At the r2SCAN+rVV10 level, C16H17ClN4OS in P-1 shows a formation energy of -0.12 eV/atom.
According to r2SCAN meta-GGA, Sr2AlO3F in P4/nmm, #129 has a G-modulus of 66.5 GPa, an elastic modulus of 168 GPa, a Poisson's ratio σ of 0.26, a ρ of 4.88 g/cm^3, a bulk modulus under hydrostatic loading of 117 GPa and an elastic anisotropy (universal index) of 0.60.
At the DFT-LDA level, L12 PtPd3 (-2% biaxial strain in the (001) plane) shows a calculated E_gap of 0.00 eV.
According to HSE06 hybrid DFT, a (11-23)-oriented surface of BiCr3(BO3)4 in R32, #155 (terminated by O (out of BO), with half a layer of B, Bi, half a layer of O, O, O (out of 3 O), half a layer of Cr, BO, 2 O, half a layer of O and Cr beneath, from the bulk band edges) has a conduction band minimum below the vacuum level of 2.21 eV.
According to HSE06 with spin–orbit coupling, n-type carriers in Y2OS2 in P2_1/c, #14 has a thermoelectric power at 900 K and a carrier density of 1e+18 cm⁻³ of -790 μV/K, a thermoelectric power at 900 K and a carrier density of 1e+19 cm⁻³ of -592 μV/K, a thermoelectric power at 900 K and a carrier density of 1e+20 cm⁻³ of -393 μV/K and a thermoelectric power at 900 K and a carrier density of 1e+21 cm⁻³ of -193 μV/K.
At the r2SCAN meta-GGA level, Sc3Pt4Zn in P4/mmm, #123 (remark: metallic, and in good metals electrons carry most of the heat) shows a ratio of bulk modulus to shear modulus of 3.00, a longitudinal sound velocity vL of 4.35 km s⁻¹, a transverse sound velocity of 2.09 km s⁻¹, a mean sound velocity vm of 2.35 km s⁻¹, a Debye temperature θD of 273 K and a κ_min of 0.72 W/m·K.
According to r2SCAN+D4, the (100) surface of CaMgP in I4/mmm (6.1 Å film) has a calculated E_gap of 0.00 eV.
According to r2SCAN meta-GGA, YZnGa3 in I4mm, #107 has a shortest Zn–Ga distance of 2.36 angstrom and a shortest Y–Ga distance of 3.17 angstrom.
According to rev-vdW-DF2, GeSc4Se7 in P-3m1, #164 has a harmonic mean of the directional hole effective masses of 0.564 m_e.
According to r2SCAN meta-GGA, Cu2Te2O5Br2 in P-4, #81 has an elastic constant C11 of 44.8 GPa, an elastic constant C12 of 12.0 GPa, an elastic constant C13 of 23.4 GPa, an elastic constant C33 of 120 GPa, an elastic constant C44 of 18.9 GPa and an elastic constant C66 of 14.8 GPa.
According to HSE06 hybrid DFT, CaZrSi6O15·2H2O in C2/m has a calculated E_gap of 6.76 eV.
According to r2SCAN meta-GGA, SrIn in I4/mmm has an EFG Vzz (In) of -0.78 ×10²¹ V/m², a ηQ(In) of 0.57, an abs(CQ) for In of 14.7 MHz and a highest In NQR frequency of 2.38 MHz.
At the HSE06 hybrid DFT level, Cs2NaGaBr6 in Fm-3m, #225 shows a calculated lowest direct bandgap of 2.718 eV.
According to r2SCAN+U, orthoferrite TmFeO3 has an electron density-of-states effective mass of 3.4 m_e, an effective conduction band density of states (300 K) of 1.6e+20 cm⁻³, an energy difference from the first conduction band to the next with the same spin of 0.00 eV, a hole eff. mass of 3.3 m_e, a hole DOS mass mdh of 5.4 m_e and an effective density of states in the valence band at 300 K of 3.1e+20 cm⁻³.
At the r2SCAN+rVV10 level, Cs2Pb3Br8 in C2/m, #12 (remark: elastically unstable) shows an elastic constant C11 of 16.4 GPa, an elastic constant C12 of 7.6 GPa, an elastic constant C13 of 12.4 GPa, an elastic constant C22 of 14.7 GPa, an elastic constant C23 of 12.8 GPa and an elastic constant C33 of 24.8 GPa.
At the r2SCAN+rVV10 level, glassy Si0.61Al0.15Mg0.13B0.11O0.764N0.651 (remark: a learned potential made the glass) shows a high-frequency dielectric constant of 3.06 and a static dielectric constant of 7.13.